crystal; space group; system; theory; barrier for electrons from CdTe by HSE06 [eV]; barrier for holes from CdTe by HSE06 [eV]; limiting barrier from CdTe by HSE06 [eV]
Bi2AsS2; C2/m; (20-1)-oriented surface, against: CdTe; band alignment (HSE06, as a correction to r2SCAN+rVV10); 0.52; -1.48; -1.48